crystal; symmetry; functional; CIELAB lightness L*; color coordinate a*; yellowness (b*); CIELAB chroma C*
Eu5 O7 S6 V3; Pmmn; r²SCAN; 58; -1; -6; 6
Sr2Pt3AgSb4; P-4m2; r²SCAN; 68; 10; 1; 10
La3Ir4Zn4; Immm; r²SCAN; 82; 0.00; 0.00; 0.00
Ag1 Sc1 Si1; Pnma; r²SCAN; 78; 1; 5; 5
Bi1 Ga3; P4mm; r²SCAN; 91; -3; 0.00; 3
Mg1 Rh2 Y1; P4/mmm; r²SCAN; 79; -1; 7; 7
B3 Ni1 Ta3; Cmcm; r²SCAN; 75; 1; 0.00; 1
Al3 Cu4 La2 Zn1; P-4m2; r²SCAN; 78; 5; 0.00; 5
Ge2 Ir1 Mg2 Ni1; Ibam; r²SCAN; 73; -4; 12; 12
In2 Na3 Pd3; P-62m; r²SCAN; 76; 0.00; -2; 2
Rh1 Ru3 Y2; R-3m; r²SCAN; 87; -1; 3; 3
Al5 Ga6; C2/m; r²SCAN; 94; 0.00; -1; 1
Mo1 Zn1; I4/mmm; r²SCAN; 79; -2; 2; 2
Au1 Hf2; I4/mmm; r²SCAN; 77; 1; 2; 3
Nb3 V8 Zr1; P3m1; r²SCAN; 84; -2; 3; 3
V2Mo8Al; C2/m; r²SCAN; 82; 1; 2; 2